Sn3MgCs2Se8 [P2_12_12_1, no. 19]
functional: r2SCANh
cell volume V (56 atoms): 1966 Å³